DFT results

r²SCAN with HSE06 band edges run on diopside-type CaGe2MgO6 finished: p-type limit of EF − EV = 1.57 eV, depth of the n-type pinning level below EC = 0.39 eV